PBEsol+DMFT run on TiLaO (No. 129) finished: Sommerfeld constant = 11.388 mJ/(mol K²)